Simulation summary

When Ag3GaBr2F6 (space group No. 12) is calculated with r2SCAN, the resistivity times mean free path along worst axis is 403 ×10⁻¹⁶ Ω m². We ran r2SCAN on Tl2Ra3O6 (space group No. 139) and found that its resistivity times mean free path along worst axis is 699 ×10⁻¹⁶ Ω m². When CrRuGa (space group I4mm) is calculated with r2SCAN, the resistivity times mean free path along worst axis is 22.4 ×10⁻¹⁶ Ω m². When Cr5Mn6Al (space group No. 65) is calculated with r2SCAN, the resistivity times mean free path along worst axis is 24.2 ×10⁻¹⁶ Ω m² and the spin polarisation of current is 37 %. When Sc2AuZn2 (space group No. 107) is calculated with r2SCAN, the resistivity times mean free path along worst axis is 53.8 ×10⁻¹⁶ Ω m². When La13Zn2 (space group P-1) is calculated with r2SCAN, the resistivity times mean free path along worst axis is 42.5 ×10⁻¹⁶ Ω m². We ran r2SCAN on SrRh3Si2 (space group No. 74) and found that its resistivity times mean free path along worst axis is 51.9 ×10⁻¹⁶ Ω m². We ran r2SCAN on HfZr8 (space group No. 191) and found that its resistivity times mean free path along worst axis is 14.9 ×10⁻¹⁶ Ω m². When Y7SbS5 (space group Cmcm) is calculated with r2SCAN, the resistivity times mean free path along worst axis is 40.5 ×10⁻¹⁶ Ω m². When NbNi8 (space group I4/mmm) is calculated with r2SCAN, the resistivity times mean free path along worst axis is 9.60 ×10⁻¹⁶ Ω m² and the spin polarisation of current is 9 %. When LuCu2Si2 (space group No. 139) is calculated with r2SCAN, the resistivity times mean free path along worst axis is 18.6 ×10⁻¹⁶ Ω m². We ran r2SCAN on Hf4Al3 (space group No. 191) and found that its resistivity times mean free path along worst axis is 33.7 ×10⁻¹⁶ Ω m².